Task: estimate the DFT (PBE) result for TiNiGe half-Heusler.
Answer: CBM effective mass 0.93 m_e

Task: estimate the r2SCAN meta-GGA result for Ga₂AsSeI [No. 31].
Answer: CBM effective mass 0.18 m_e

Task: estimate the DFT (PBEsol) result for Y₂Sc₂GaN₅ [No. 160].
Answer: CBM effective mass 0.27 m_e

Task: estimate the r2SCAN meta-GGA result for NaN3 [R-3m].
Answer: CBM effective mass 1.49 m_e

Q: What does DFT (PBE) give for BPSe4 [I-4]?
A: The CBM effective mass is 0.90 m_e.

Task: estimate the DFT (PBE) result for a two-dimensional crystal of In₃AlGa₂Se₆.
Answer: CBM effective mass 0.18 m_e

Task: estimate the DFT (PBE) result for a sheet of Hf2TiSnS8 (+1.5% uniaxial strain in its plane, at right angles to a shortest lattice vector, other dimensions held).
Answer: CBM effective mass 0.37 m_e

Q: What does PBE+D4 give for AlBN2 [P3m1] (-2.25% uniaxial strain along [1-100], other dimensions held) (remark: doubtful)?
A: The CBM effective mass is 0.50 m_e.

Task: estimate the DFT-LDA result for rock-salt MgS [No. 225].
Answer: CBM effective mass 0.34 m_e

Task: estimate the DFT (PBE) result for Ca3NSb [Pm-3m] (on the lattice of Ca3NBi).
Answer: CBM effective mass 0.18 m_e

Q: What does PBEsol+D3 give for B1 SrO (+1% (111) biaxial strain)?
A: The CBM effective mass is 0.49 m_e.
Measurements on unstrained SrO (Fm-3m) find an electron mass of 0.77 m_e (polaron, Hall mobility).

Task: estimate the optB88-vdW result for Cu₃TaS₄ [No. 121].
Answer: CBM effective mass 0.49 m_e

Q: What does LAK give for ordered In₀.₇₅Ga₀.₂₅N [No. 166]?
A: The CBM effective mass is 0.11 m_e.

Q: What does DFT (PBEsol) give for Ga₂AlN₃ [No. 119]?
A: The CBM effective mass is 0.21 m_e.

Task: estimate the PBEsol+U result for LaYCu2O4 [P2/m].
Answer: CBM effective mass 0.68 m_e

Q: What does mBJ give for Ge₂SnN₄ [No. 160]?
A: The CBM effective mass is 0.19 m_e.